{"formula": "film of fluorite-type NiSi₂ (110) on hexagonal ZnO (11-20), fit 3", "xc": "r2SCAN+rVV10", "remark": "this method failed a lab check: work of separation", "work of separation W_sep [J m⁻²]": 1.42}
{"formula": "fluorite-type CaF₂ (111)/W (110) interface", "xc": "r2SCAN+rVV10", "remark": "this method failed a lab check: a work of adhesion's change between two substrates", "work of separation W_sep [J m⁻²]": 0.600, "effective work of adhesion min(W_sep, 2γ_metal) [J m⁻²]": 0.599, "contact angle (CA) [degrees]": 148}
{"formula": "film of TiSi₂ (010) (Fddd) on trigonal Ge₂Sb₂Te₅ (0001)", "xc": "r2SCAN+rVV10", "remark": "this method failed a lab check: work of separation", "work of separation W_sep [J m⁻²]": 0.95}
{"formula": "film of cubic CoSi (100) on MoSi2-type TaNi₂ (001)", "xc": "r2SCAN+rVV10", "work of separation W_sep [J m⁻²]": 4.49, "shortest interatomic distance across the interface [Å]": 2.29, "contact potential difference (CPD) [eV]": -0.580}
{"formula": "film of rhombohedral Ge₄As₂Te₇ (0001) on hexagonal MoTe₂ (0001), fit 2", "xc": "r2SCAN+rVV10", "work of separation W_sep [J m⁻²]": 0.287, "shortest interatomic distance across the interface [Å]": 3.78, "interface dipole [eV]": -0.0141}
{"formula": "film of cubic RbCl (100) on tetragonal Na₂HgO₂ (001), fit 4", "xc": "r2SCAN+rVV10", "work of separation W_sep [J m⁻²]": 0.265, "shortest interatomic distance across the interface [Å]": 2.73, "interface dipole [eV]": 0.262}
{"formula": "film of perovskite PrScO₃ (100) on cubic GaAs (110)", "xc": "r2SCAN+rVV10", "work of separation W_sep [J m⁻²]": 1.40, "shortest interatomic distance across the interface [Å]": 1.91, "interface dipole [eV]": -1.32}
{"formula": "film of tetragonal Cu₂HgSiTe₄ (110) on monoclinic Pb₂O₃ (10-1)", "xc": "r2SCAN+rVV10", "work of separation W_sep [J m⁻²]": 0.71, "shortest interatomic distance across the interface [Å]": 1.84, "interface dipole [eV]": -0.20}
{"formula": "double-layer Ni(OH)₂", "xc": "r2SCAN+rVV10", "ideal work of separation [J m⁻²]": 0.632, "interlayer shear force constant per unit area [GPa/nm]": 87.6, "van der Waals gap (nucleus to nucleus) [Å]": 0.528}
{"formula": "film of lorándite TlAsS₂ (001) on cubic AlAs (110)", "xc": "r2SCAN+rVV10", "work of separation W_sep [J m⁻²]": 0.34, "shortest interatomic distance across the interface [Å]": 2.33, "interface dipole [eV]": -0.84}
{"formula": "R-3m PtCoO2(0001) on C2/m In2Ge2O7(010)", "xc": "r2SCAN+rVV10", "remark": "this method failed a lab check: work of separation", "work of separation W_sep [J m⁻²]": 2.73}
{"formula": "Pnma MoO3(100) on Fm-3m KF(100)", "xc": "r2SCAN+rVV10", "work of separation W_sep [J m⁻²]": 0.175, "shortest interatomic distance across the interface [Å]": 2.87, "interface dipole [eV]": 0.704}
{"formula": "Fm-3m ZrN(100) on I-42m Cu2HgGeS4(110)", "xc": "r2SCAN+rVV10", "remark": "this method failed a lab check: work of separation", "work of separation W_sep [J m⁻²]": 1.78}
{"formula": "film of rhombohedral Ga₂O₃ (10-11) on rhombohedral Al₂O₃ (01-12), fit 3", "xc": "r2SCAN+rVV10", "work of separation W_sep [J m⁻²]": 2.04, "shortest interatomic distance across the interface [Å]": 1.82, "interface dipole [eV]": 0.603}
{"formula": "film of hexagonal Ti (0001) on tetragonal TaO₂ (100)", "xc": "r2SCAN+rVV10", "work of separation W_sep [J m⁻²]": 4.18, "shortest interatomic distance across the interface [Å]": 2.03, "contact potential difference (CPD) [eV]": 0.466}
{"formula": "Fm-3m Li2Te(111) on P21/m PbTi3O7(001)", "xc": "r2SCAN+rVV10", "work of separation W_sep [J m⁻²]": 0.723, "shortest interatomic distance across the interface [Å]": 1.86, "interface dipole [eV]": 0.0933}
{"formula": "film of cubic GaP (110) on monoclinic Pb₂O₃ (100)", "xc": "r2SCAN+rVV10", "work of separation W_sep [J m⁻²]": 1.39, "shortest interatomic distance across the interface [Å]": 1.58, "interface dipole [eV]": 0.14}
{"formula": "film of MoSi2-type TaNi₂ (112) on aragonite-type LaBO₃ (101)", "xc": "r2SCAN+rVV10", "remark": "this method failed a lab check: work of separation", "work of separation W_sep [J m⁻²]": 1.57}
{"formula": "film of hexagonal WSe₂ (0001) on hexagonal CdSe (0001)A", "xc": "r2SCAN+rVV10", "work of separation W_sep [J m⁻²]": 0.328, "shortest interatomic distance across the interface [Å]": 3.28, "interface dipole [eV]": -0.316}
{"formula": "film of monoclinic TaAs₂ (20-1) on fluorite-type NiSi₂ (111)", "xc": "r2SCAN+rVV10", "work of separation W_sep [J m⁻²]": 1.59, "shortest interatomic distance across the interface [Å]": 2.37, "contact potential difference (CPD) [eV]": 0.77}
{"formula": "film of cubic CdF₂ (110) on chalcopyrite CaGeN₂ (110)", "xc": "r2SCAN+rVV10", "work of separation W_sep [J m⁻²]": 1.71, "shortest interatomic distance across the interface [Å]": 1.91, "interface dipole [eV]": 0.262}
{"formula": "film of rhombohedral Cs₂O (0001) on tetragonal Sr₄As₂O (101), fit 2", "xc": "r2SCAN+rVV10", "work of separation W_sep [J m⁻²]": 0.489, "shortest interatomic distance across the interface [Å]": 2.28, "interface dipole [eV]": -1.62}
{"formula": "fluorite-type ThO₂ (110)/Hf (0001) interface", "xc": "r2SCAN+rVV10", "remark": "this method failed a lab check: a work of adhesion's change between two substrates", "work of separation W_sep [J m⁻²]": 1.61, "effective work of adhesion min(W_sep, 2γ_metal) [J m⁻²]": 1.61, "contact angle (CA) [degrees]": 105}
{"formula": "Ia-3 Dy2O3(110) on R-3m RbHoO2(10-14)", "xc": "r2SCAN+rVV10", "work of separation W_sep [J m⁻²]": 1.41, "shortest interatomic distance across the interface [Å]": 2.25, "interface dipole [eV]": 0.91}
{"formula": "film of cubic ZrO₂ (111) on tetragonal HfO₂ (101)", "xc": "r2SCAN+rVV10", "work of separation W_sep [J m⁻²]": 2.87, "shortest interatomic distance across the interface [Å]": 2.07, "interface dipole [eV]": -0.139}
{"formula": "film of orthorhombic ScGe (001) on fcc Au (111)", "xc": "r2SCAN+rVV10", "work of separation W_sep [J m⁻²]": 2.20, "shortest interatomic distance across the interface [Å]": 2.60, "contact potential difference (CPD) [eV]": -1.66}
{"formula": "film of monoclinic TiO (20-1) on fcc Al (100)", "xc": "r2SCAN+rVV10", "work of separation W_sep [J m⁻²]": 1.90, "shortest interatomic distance across the interface [Å]": 2.12, "contact potential difference (CPD) [eV]": -1.55}
{"formula": "film of cubic MgSe (100) on tetragonal InGaP₂ (001) [zincblende (100)], fit 3", "xc": "r2SCAN+rVV10", "work of separation W_sep [J m⁻²]": 0.975, "shortest interatomic distance across the interface [Å]": 2.61, "interface dipole [eV]": -0.817}
{"formula": "film of α-BiNbO₄ (100) on rhombohedral Ca₂AsI (10-14)", "xc": "r2SCAN+rVV10", "work of separation W_sep [J m⁻²]": 1.19, "shortest interatomic distance across the interface [Å]": 2.21, "interface dipole [eV]": 0.749}
{"formula": "film of rhombohedral CaCO₃ (0001) on rhombohedral YOF (0001)", "xc": "r2SCAN+rVV10", "work of separation W_sep [J m⁻²]": 0.71, "shortest interatomic distance across the interface [Å]": 2.22, "interface dipole [eV]": 0.33}
{"formula": "film of orthorhombic BaZnOS (010) on cubic AlP (100)", "xc": "r2SCAN+rVV10", "work of separation W_sep [J m⁻²]": 0.577, "shortest interatomic distance across the interface [Å]": 2.43, "interface dipole [eV]": -1.21}
{"formula": "film of body-centered tetragonal In (101) on trigonal PtSe₂ (0001)", "xc": "r2SCAN+rVV10", "work of separation W_sep [J m⁻²]": 0.575, "shortest interatomic distance across the interface [Å]": 2.89, "contact potential difference (CPD) [eV]": -0.928}